Calculations on hexagonal CaAl2As2 (space group P63/mmc) with r2SCAN+rVV10 yield an enthalpy of formation of -0.8 eV atom⁻¹.

Calculations on Rb2CuFeCl6 (space group P-3m1) with r2SCAN+rVV10 (remark: the magnetic order is undecided) yield a net magnetization of 0.0 μB per atom.